DFT results

Formula & Symmetry & Case & Theory & Remark & Result \\
\hline
VZnBi & I4/mmm & - & PBEsol & doubtful: the average over energy may be far from the value at the Fermi level itself, and can even change the other way & density of states within about 0.2 eV of the Fermi level 0.699 states/eV per atom \\
Ti$_{3}$O$_{5}$(SeO$_{3}$) & P1 & holes & r2SCAN + spin-orbit coupling & - & Seebeck coefficient at 600 K (doping 1e+18 per cm³) 764 μV/K; Seebeck coefficient at 600 K (doping 1e+19 per cm³) 565 μV/K; Seebeck coefficient at 600 K (doping 1e+20 per cm³) 367 μV/K; Seebeck coefficient at 600 K (doping 1e+21 per cm³) 170 μV/K \\